DFT results

crystal, symmetry, method, result
SrAg5, F-43m, r2SCAN, lowest zone-center optical phonon frequency (negative if imaginary) 48.25 cm-1
Rb2NpP2O8, "P-3, No. 147", r2SCAN+U, absolute difference between majority- and minority-spin VBM energies 0.87 eV; opposite-spin conduction band edge above the CBM 0.43 eV